Computed values

PET-MAD-S 1.6 (machine-learned potential) predicts that Sr5PbS6 (P-31m) has a unit-cell volume (12 atoms) of 332.0 Å³.

r2SCAN predicts that Co2Ir5Zn (P-6m2) has a unit-cell volume of 107.7 Å³ and a number of formula units Z of 1.

SCAN predicts that nickel disilicide (Fm-3m) has a unit-cell volume (Z = 4) of 155.8 Å³.

optB88-vdW predicts that NbSiBi (P4/nmm) has a unit-cell volume of 123.1 Å³ and a number of atoms in the cell of 6.

r2SCAN predicts that Sc2MnAlC (C2/m) has a unit-cell volume of 152.9 Å³ and a number of atoms in the cell of 10.

rev-vdW-DF2 predicts that Ba2PdZn (R3m) has a unit-cell volume (hexagonal axes, Z = 3) of 439.1 Å³.

SevenNet-l3i5 (machine-learned potential) gives C16 RhZr2 a unit-cell volume (Z = 4) of 243.3 Å³ and a volume per atom of 20.27 Å³.

r²SCAN+rVV10 predicts that SnTeS4 (P2/m) has a unit-cell volume (Z = 1) of 143.7 Å³.